r²SCAN+U gives Y$_3$CuO$_6$ (yttrium copper oxide) [P$\bar{1}$] a volume of the conventional unit cell (Z = 1) of 128.8 Å³.
MS1 gives HgAg$_2$GeTe$_4$ [I$\bar{4}$] a volume of the conventional unit cell of 506.3 Å³ and a number of atoms in the cell of 16.
r2SCAN meta-GGA gives Y4Ni8AlGaGe6 [I-42m] a unit cell volume of 629.9 Å³ and a number of atoms in the cell of 40.
DFT (PBEsol) gives ordered AlP$_{0.5}$As$_{0.5}$ [P$\bar{4}$m2] a cell volume V (4 atoms) of 86.49 Å³ and a volume per atom of 21.62 Å³.
DFT-LDA gives Cd$_4$SSe$_2$Te [P$\bar{4}$m2] a cell volume of 224.9 Å³ and a number of formula units Z of 1.
PET-OMat-S (machine-learned potential) predicts that the Li-Mg-Au-Sn compound LiMgAuSn [F$\bar{4}$3m] has a volume of the conventional unit cell of 297.5 Å³, a number of formula units Z of 4 and a volume per atom of 18.59 Å³.
r2SCAN meta-GGA gives C5Sn3 [R3m] a cell volume V (hexagonal axes, Z = 3) of 333.6 Å³.
r2SCAN meta-GGA predicts that wurtzite-stannite MnCu$_2$GeS$_4$ has a unit cell volume (16 atoms) of 304.3 Å³.
SevenNet-l3i5 (machine-learned potential) predicts that Cd2OSe [R-3m] has a cell volume V (hexagonal axes, 12 atoms) of 220.1 Å³ and a volume per atom of 18.34 Å³.
DFT (PBEsol) gives PbCaSeO$_6$ [P312] a cell volume V (Z = 1) of 118.6 Å³.
DFT-LDA predicts that In2GaAl3Sb6 [Cm] has a unit cell volume of 724.0 Å³ and a number of atoms in the cell of 24.
PET-OMAD-S (machine-learned potential) predicts that the Sc-Au-Ga compound ScAuGa [Imm2] has a unit cell volume of 214.0 Å³ and a number of atoms in the cell of 12.
PBE0 predicts that double perovskite TaScBa$_2$O$_6$ has a volume of the unit cell of 555.6 Å³, a number of formula units Z of 4 and a volume per atom of 13.89 Å³.
r2SCAN meta-GGA predicts that PtSi (platinum silicide) [P2$_1$3] has a cell volume V (8 atoms) of 120.0 Å³.
HSE06 hybrid DFT predicts that Sr$_8$Pd$_{23}$MoO$_{32}$ (strontium palladium molybdenum oxide) [I$\bar{4}$m2] has a cell volume (128 atoms) of 1587 Å³ and a volume per atom of 12.40 Å³.
r²SCAN+rVV10+SOC gives Pt3TeS3Se2 [P3m1] a unit cell volume (9 atoms) of 183.0 Å³ and a volume per atom of 20.33 Å³.
r²SCAN+rVV10 gives Ce2PbAt2 [P-3m1] a unit cell volume (5 atoms) of 205.4 Å³.
DFT (PBEsol) gives Cr3Co5 [Cmmm] a cell volume V (Z = 2) of 164.9 Å³ and a volume per atom of 10.31 Å³.
PBE0 gives CsLiMgS$_2$ (cesium lithium magnesium sulfide) [I$\bar{4}$m2] a volume of the unit cell (Z = 2) of 249.2 Å³.
HSE06 hybrid DFT gives rock-salt ThN [Fm-3m] a unit-cell volume of 136.1 Å³ and a number of atoms in the cell of 8.
r²SCAN+U predicts that FeTaO$_4$ (iron tantalum oxide) [C2/m] has a volume of the conventional unit cell (24 atoms) of 307.0 Å³ and a volume per atom of 12.79 Å³.
DFT (PBEsol) gives the Ni-Pd compound NiPd$_5$ [Cmmm] a conventional cell volume (Z = 2) of 167.6 Å³.
r²SCANh predicts that Be3SO2 [Cmc21] has a cell volume V of 215.2 Å³ and a number of atoms in the cell of 24.
r2SCAN meta-GGA gives InGaY$_4$P$_6$ (indium gallium yttrium phosphide) [Cm] a conventional cell volume of 630.4 Å³ and a number of formula units Z of 2.